Calculated properties

When Na₂GeBr₃Cl in Amm2, no. 38 is calculated with LDA, the formation energy is -1.64 eV/atom. We ran r2SCAN on Ca3FeRhO6 in R-3c and found that its formation energy is -2.38 eV/atom.